DFT results

r²SCAN run on V₉S₈ (vanadium sulfide) [No. 1] finished: mean phonon frequency ⟨ω⟩ for V atoms = 227 cm⁻¹, mean phonon frequency ⟨ω⟩ for S atoms = 274 cm⁻¹
r²SCAN run on TlGdW₂O₈ (thallium gadolinium tungsten oxide) [No. 164] finished: effective density of states at the valence band edge at 300 K = 2.3e+20 cm^-3, energy separation to the next valence band of the same spin = 0.13 eV, magnitude of the VBM offset between spin channels = 0.06 eV
r2SCAN+DMFT at 600 K with a fixed double counting, paramagnetic run on HfMn₆Sn₆ intermetallic [No. 191] finished: DMFT gap in the paramagnetic phase = 0.0 eV, maximum DMFT instantaneous local moment √⟨m_z²⟩ = 3.18 Bohr magnetons, largest long-lived local moment along one axis in paramagnetic DMFT = 2.80 Bohr magnetons
HSE run on β-GaAlO₃, O monovacancy, site 4i at 0.5 0 0.24 (remark: further charges may be stable) finished: (0/2+) level relative to the valence band maximum = 1.97 eV, (0/2+) level's depth below the conduction band minimum = 3.21 eV